First-principles data

BaAg₂HfS₄ in I222 | r2SCAN and r2SCAN+rVV10 | refractive index na (E ∥ a): 2.514 | nb: 2.489 | index of refraction for c-polarized light: 2.421
CAs₂O₅ in P1 | r²SCAN | refractive index for light polarized at θ = 61° from z and φ = 168° from x: 1.706 | refractive index for light polarized at θ = 56° from z and φ = −80° from x: 1.803 | refractive index for light polarized at θ = 48° from z and φ = 48° from x: 1.918
4H-SiC in P63mc | r²SCAN | ordinary index of refraction no (E ⊥ c): 2.556 | index of refraction for c-polarized light: 2.606; vs lab value: refractive index = 2.6588 (4H, at 589 nm, in the basal plane, prism), refractive index = 2.712 (4H, at 589 nm, along c, 300 K)
ordered Ba₀.₅Sr₀.₅Te₀.₅Se₀.₅ in R3m | r2SCAN and r2SCAN+rVV10 | ordinary index of refraction no (E ⊥ c): 2.270 | index of refraction for c-polarized light: 2.267
Y3Ga5ZrO14 in P321 | r²SCAN | ordinary index of refraction no (E ⊥ c): 1.930 | index of refraction for c-polarized light: 1.990
MgInAlTe₄ in I4̄ | r²SCAN | ordinary index of refraction no (E ⊥ c): 2.655 | index of refraction for c-polarized light: 2.671
SrGaGeH in P3m1 | r²SCAN | ordinary index of refraction no (E ⊥ c): 3.888 | index of refraction for c-polarized light: 3.161